First-principles data

With r2SCAN, we obtain for Y3Rh4 (space group R-3, #148) a principal EFG component Vzz at the Y site of -2.83 ×10²¹ V/m² and an Y quadrupolar asymmetry parameter ηQ of 0.52.
Calculations on Ge2Zn3O5 (space group Cm, #8) with r2SCAN yield a formation energy of -1.3 eV atom⁻¹.
Calculations on Cr3C (space group Pnma, #62) with r2SCAN yield a bulk modulus of 194 GPa.
With r2SCAN, we obtain for TiMoFe4 (space group F-43m) a plasma frequency of 3.37 eV, a root-mean-square Fermi velocity of 2.36 ×10⁵ m/s, a resistivity–mean free path product (ρλ) of 11.6 ×10⁻¹⁶ Ω m² and a degree of transport spin polarisation of -9 %.
Calculations on C12H8FeMoN2O4 (space group P21/m, #11) with r2SCAN+rVV10 (remark: without LO-TO splitting) yield a highest Γ-point phonon frequency of 3188 1/cm.
Calculations on Ca2Mg2Zn (space group C2/c, #15) with r2SCAN yield an ε2^inter(0.5 eV) of 100, an ε2^inter(0.75 eV) of 64, an ε2^inter(1 eV) of 41, an ε2^inter(1.25 eV) of 26, an ε2^inter(1.5 eV) of 16 and an ε2^inter(2 eV) of 8.5.
With r2SCAN, we obtain for Mg6Au5Zn (space group Immm) a gold 5d occupation number per atom of 9.8, a DOS-weighted average of E − EF over occupied Au 5d states of -5.13 eV, a zinc 3d occupation number per atom of 10 and a DOS-weighted average of E − EF over occupied Zn 3d states of -7.73 eV.
Calculations on FeGe(BO3)2 (space group P-1, #2) with r2SCAN+U and HSE06 yield an electronic part of the relative permittivity (εel) of 3.38, a lattice contribution to the permittivity ε_latt of 5.30, an index of refraction of 1.84, a refractive index anisotropy (Δn) of 0.110, a R (below Eg) of 0.087 and an optical polarizability of 9.46 Å³ per formula unit.
Calculations on CuMg6ZnO8 (space group P4/mmm, #123) with r2SCAN+U yield a formation energy of -2.6 eV atom⁻¹.
With r2SCAN, we obtain for LaNiPdSn2 (space group P4/nmm, #129) a density of states at the Fermi level with spin-orbit coupling of 0.56 per eV per atom.
With r2SCAN+U, we obtain for Na2CuF4 (space group P21/c, #14) a MFP above which phonons contribute half of κL at 300 K from the Boltzmann transport equation with r²SCAN+U of 6.5 nm and a four-phonon scattering fraction for heat-carrying modes at 300 K from the Boltzmann transport equation with r2SCAN+U of 15.7 %.
Calculations on Sr2CaWO6 (space group P21/c, #14) with r2SCAN yield an energy above the hull (EAH) of 0.0 meV per atom, a cohesive energy of the solid of 6.13 eV atom⁻¹, a density ρ of 5.93 g/cm^3 and a formation enthalpy with spin-orbit coupling of -3.053 eV atom⁻¹.